When Mg₂ZrPbO₆ [#146] is calculated with MACE-MPA-0 (machine-learned potential), the ΔEf is -2.47 eV/atom.
When Rb₆O₂Se [#12] is calculated with r2SCAN+SOC, the valence-band spin-splitting energy is 0.00 meV, the valence-band linear Rashba/Dresselhaus spin-splitting coefficient is 0.00 eV Å, the conduction band spin-splitting energy is 0.00 meV and the k-linear conduction-band spin-splitting coefficient is 0.00 eV Å.
When Sr₂CuZnO₄ [#123] is calculated with r²SCAN, the average volume per atom is 15.8 Å3/atom.
When Sc₄CSeS₂ [#2] is calculated with r²SCAN, the lattice parameter a is 7.180 Å, the cell parameter along the b axis is 7.265 Å, the c-axis length is 7.326 Å, the theoretical density is 4.058 g/cc, the average nearest-neighbor distance ⟨dNN⟩ is 2.454 Å and the shortest C–X distance (X in the first shell) is 2.305 Å.
We ran r2SCAN+U on BaSr₂Cu₃O₆ [#191] and found that its ΔEf is -1.68 eV/atom.
When a Pb(Sc) center in zircon-type ScVO₄ (25% Pb-doped) is calculated with GGA-PBEsol (remark: doubtful), the total spin moment ms of the cell is 0.198 Bohr magnetons and the largest single-site spin moment (m_max) is 0.041 Bohr magnetons.
We ran r²SCAN on Pa2RhC2 [I4/mmm] and found that its interband contribution to ε2 at 0.5 eV is 17, its interband contribution to ε2 at 0.75 eV is 20, its interband contribution to ε2 at 1 eV is 19, its interband contribution to ε2 at 1.25 eV is 18, its interband contribution to ε2 at 1.5 eV is 17 and its interband contribution to ε2 at 2 eV is 19.
We ran r²SCAN on CaPtAg [Imma] and found that its ΔEf is -0.64 eV/atom.
When Y5Pt2In [I4/mcm] is calculated with r²SCAN (remark: metallic, and in good metals electrons carry most of the heat), the bulk/shear modulus ratio is 3.35, the longitudinal acoustic velocity is 3.49 km/s, the transverse speed of sound is 1.61 km/s, the mean sound velocity vm is 1.82 km/s, the Debye temperature is 182 K and the minimum phonon thermal conductivity is 0.43 W m⁻¹ K⁻¹.
We ran r2SCAN+rVV10 with HSE06 band edges on a Zr(Bi) center in BiF₅ [#87] (host decomposition products as atomic reservoirs) and found that its defect formation enthalpy with the Fermi energy at midgap is 1.72 eV.
When PtRhTe4 [P2/m] is calculated with r2SCAN+rVV10, the CIELAB lightness L* is 81, the redness (a*) is -1, the colour coordinate b* is -1 and the metric chroma C*ab is 2.
When Mn₂RhS₄ [#74] is calculated with r²SCAN, the electron occupation of the 3d subshell per manganese atom is 5.3, the centre of gravity of the occupied Mn 3d states with respect to the Fermi energy is -3.42 eV, the electron occupation of the 4d subshell per rhodium atom is 7.8, the centre of gravity of the occupied Rh 4d states with respect to the Fermi energy is -3.04 eV, the electron occupation of the 3p subshell per sulfur atom is 4.7 and the centre of gravity of the occupied S 3p states with respect to the Fermi energy is -3.92 eV.
We ran r2SCAN+SOC on CrFeRh₂ [#47] and found that its chromium orbital moment m_orb for S ∥ a is 0.009 Bohr magnetons.
When Ta₄Mo [#166] is calculated with GGA-PBEsol, the B0 is 221 GPa.
When Al on Si's site next to a vacancy of N in Si2N2O [Cmc21] is calculated with r²SCAN (remark: Al_Si–v_N(+2) can rearrange into a lower defect; Al_Si–v_N can rearrange into a lower defect), the ε(+2/0) − Ev is 0.22 eV.
We ran r²SCAN on Rh₂Si [#62] and found that its unscreened free-electron (Drude) plasma energy is 3.17 eV, its unscreened plasma energy (minimum over polarisation directions) is 2.89 eV, its −ε1/ε2 at 633 nm is 0.15, its solar absorptance at zero transmittance is 39 %, its luminous transmittance T_lum for a 10 nm thin film is 23 % and its average interband ε₂ between 800 and 2500 nm is 44.